According to r2SCAN+rVV10, monoclinic ScAcTl2Te4 (P2/m, no. 10) has an electron mass parallel to the a-axis of 0.45 mₑ, an effective electron mass in the b direction of 0.58 mₑ and an effective electron mass along c* of 7.5 mₑ.